Simulation summary

ScSbF6 in No. 62
functional: r2SCAN+rVV10
cell volume V: 415.0 Å³
number of formula units Z: 4
volume per atom: 12.97 Å³

La3RhIn in No. 12
functional: r2SCAN
unit-cell volume (20 atoms): 626.0 Å³
volume per atom: 31.30 Å³

KTlPdCl3Br in No. 6
functional: vdW-DF3-opt2
unit-cell volume (7 atoms): 208.7 Å³

TiAg6Al5 in Cmmm
functional: r2SCAN
unit-cell volume (24 atoms): 394.9 Å³

Mg4AuCu in No. 97
functional: PBEsol
cell volume (12 atoms): 224.5 Å³

VCr5Pd2 in No. 115
functional: rev-vdW-DF2
unit-cell volume (8 atoms): 100.9 Å³

Ti2WSi2 in No. 127
functional: PBEsol
conventional cell volume: 144.2 Å³
number of atoms in the cell: 10

SrO in Pm-3m
functional: r2SCAN+rVV10
unit cell volume (Z = 1): 29.48 Å³

Pb3Mo2F12 in No. 146
functional: PBEsol
unit cell volume (hexagonal axes, 51 atoms): 809.9 Å³
volume per atom: 15.88 Å³

LiYZn6P5 in I4mm
functional: PBE
unit cell volume: 488.7 Å³
number of atoms in the cell: 26

Cd4Se3Te in No. 156
functional: PBEsol+D3(BJ)
unit cell volume (8 atoms): 227.7 Å³

Sr2PbO4-type Mn2GeO4
functional: r2SCAN+U+rVV10
unit-cell volume (14 atoms): 143.2 Å³

KAcPH in No. 129
functional: HSE06
volume of the conventional unit cell (8 atoms): 184.5 Å³
volume per atom: 23.07 Å³

Zr2NS in No. 123
functional: PBE
unit cell volume (Z = 1): 60.15 Å³

Mn3AgZn4 in No. 65
functional: WC
unit cell volume: 215.8 Å³
number of formula units Z: 2

Be2I3Br in C2
functional: r2SCAN+rVV10
conventional cell volume: 365.6 Å³
number of atoms in the cell: 12

Ag2GeS2Te in No. 44
functional: r2SCAN+D3(BJ)
cell volume V (12 atoms): 297.5 Å³
volume per atom: 24.79 Å³

Ag4SnSe5 in No. 87
functional: r2SCAN
cell volume V (20 atoms): 436.0 Å³

Ta2NbS6 in No. 12
functional: r2SCAN+rVV10
volume of the unit cell (18 atoms): 360.5 Å³

TiWAl in No. 107
functional: rev-vdW-DF2
unit cell volume: 95.13 Å³
number of formula units Z: 2

α-WO3 in No. 130
functional: r2SCAN
unit cell volume: 217.3 Å³
number of formula units Z: 4

PbSnTe2 in No. 166
functional: CHGNet 0.3.0 (machine-learned potential)
unit-cell volume (hexagonal axes, Z = 3): 409.5 Å³
volume per atom: 34.13 Å³

Ni2TlAl in P4/mmm
functional: LDA
volume of the conventional unit cell: 54.43 Å³
number of atoms in the cell: 4
volume per atom: 13.61 Å³

LiHgCO3 in No. 2
functional: HSE06
volume of the conventional unit cell: 163.7 Å³
number of atoms in the cell: 12